* BaZnSn (space group P63/mmc): Meep, on r2SCAN wire-grid extinction ratio (ER) at λ = 193 nm 10.3 dB, 193 nm transmittance as a wire-grid polarizer 26 %
* Ca3Al6N8 (space group Pbam): Meep, on r2SCAN with the gap of HSE06 wire-grid extinction ratio (ER) at λ = 193 nm 31.6 dB, 193 nm transmittance as a wire-grid polarizer 23 %